Computed values

[PBEsol+DMFT] SrNiAuAg (R3m): Sommerfeld coefficient γ = 7.100 mJ/(mol K²)
[PBEsol+DMFT] Sc3VHf3N8 (R-3m): Sommerfeld coefficient γ = 18.05 mJ/(mol K²)
[PBEsol+DMFT] YPtPdIn (P6_3mc): Sommerfeld coefficient γ = 5.516 mJ/(mol K²)
[PBEsol+DMFT] Ru3GeSi2 (P4/mmm): Sommerfeld coefficient γ = 2.112 mJ/(mol K²)
[PBEsol+DMFT] TiMoAl4 (110) surface (Imma), d_slab = 8.2 Å: Sommerfeld coefficient γ = 14.610 mJ/(mol K²)
[PBEsol+DMFT] tetragonal SRO327 (Sr3Ru2O7), shear strain of +1.8% between the [110] and [001] directions: Sommerfeld coefficient γ = 58.62 mJ/(mol K²); vs observed: unstrained Sr3Ru2O7 (Ccce): Sommerfeld coefficient = 220 mJ/(mol K²) (zero field, specific heat)
[PBEsol+DMFT] Ag3RhCo6 (P3m1): Sommerfeld coefficient γ = 174.3 mJ/(mol K²)
[PBEsol+DMFT] CoNi5 (Amm2): Sommerfeld coefficient γ = 137.34 mJ/(mol K²)